DFT results

| formula | space group | system | functional | (10-10) out-of-plane strain [%] |
|---|---|---|---|---|
| Ga2Zn2O5 | R3m | biaxial ε∥ = -3%, (10-10) plane | HSE06 | 3.711 |